First-principles data

In8La3Pt3 (No. 12) was studied in r²SCAN, where its per-atom electron population of the occupied In(5s) states equals 1.1, its indium 5s band centre (filled states only, Fermi level at zero) equals -5.93 eV, its per-atom electron population of the occupied In(5p) states equals 2.0 and its indium 5p band centre (filled states only, Fermi level at zero) equals -3.06 eV.

Within r²SCAN, Ba5Zn (C2/m) is found to have a per-atom electron population of the occupied Ba(5p) states of 6.0, a barium 5p band centre (filled states only, Fermi level at zero) of -14.59 eV, a per-atom electron population of the occupied Zn(3d) states of 10 and a zinc 3d band centre (filled states only, Fermi level at zero) of -7.07 eV.